Computed values

When CaSi6N8 [#44] is calculated with DFT-r2SCAN, the b-axis electron effective mass is 0.85 m_e, the electron effective mass along the a axis is 1.4 m_e and the m_e* along c is 3.4 m_e.

We ran DFT-r2SCAN on Ga3AlN4 [#115] and found that its mass density is 5.45 g/cm³, its energy relative to competing phases is 13 meV per atom and its E_coh is 4.79 eV atom⁻¹.

When RuCo2Ni [#8] (+4.5% biaxial strain in the (010) plane, other dimensions held) is calculated with DFT-r2SCAN, the magnetic moment is 1.3 μ_B/atom.

When CsHgAsO4 [#2] is calculated with DFT-r2SCAN, the formation energy from the elements is -1.3 eV atom⁻¹.

We ran r2SCAN+U on NiCr3(SO4)6 [#146] (at 300 K) and found that its constant-volume volumetric heat capacity ρc_v is 2.12 MJ/(m³ K).

When Pd15AgBi4 [#123] is calculated with DFT-r2SCAN, the mean Bader effective charge Q_B of Pd is -0.19 e, the mean Bader effective charge Q_B of Ag is 0.11 e and the mean Bader effective charge Q_B of Bi is 0.69 e.

When Mg6Hf2ZrIn3 [#12] (at 8 GPa) is calculated with DFT-r2SCAN, the lowest optical phonon frequency at Γ (imaginary shown as negative) is 84.77 1/cm.

When As35Se65 glass is calculated with r2SCAN+rVV10 (remark: a learned potential made the glass; this method failed its lab check; its conductivities tend to be low), the vibrational thermal conductivity at 100 K in the Allen–Feldman model is 0.139 W/mK, the vibrational thermal conductivity at 150 K in the Allen–Feldman model is 0.148 W/mK, the vibrational thermal conductivity at 200 K in the Allen–Feldman model is 0.152 W/mK, the vibrational thermal conductivity at 250 K in the Allen–Feldman model is 0.154 W/mK, the vibrational thermal conductivity at 400 K in the Allen–Feldman model is 0.157 W/mK and the vibrational thermal conductivity at 500 K in the Allen–Feldman model is 0.157 W/mK.

We ran WC on LiFe2Si [#225] and found that its average volume per atom is 10 A^3/atom.

When diffusion of the O_C-V_C complex in 3C-SiC [#216] (charge state +2) is calculated with DFT-HSE06, the migration barrier in all three dimensions is 5.06 eV and the highest saddle-point energy for solute jumps is 2.40 eV.

We ran DFT-r2SCAN on BaLa5Se8 [#82] (on the lattice of BaLa5S8) and found that its bulk modulus is 101 GPa.

When Ni3PtGa2 [#65] is calculated with DFT-r2SCAN, the R(450 nm) is 48 %, the R(550 nm) is 59 %, the R(633 nm) is 62 % and the R(650 nm) is 62 %.